SrSiNb2O8 (C2/m, monoclinic) was studied in SevenNet-0 (machine-learned potential), where its unit-cell volume equals 364.0 Å³, its number of formula units Z equals 2 and its volume per atom equals 15.17 Å³.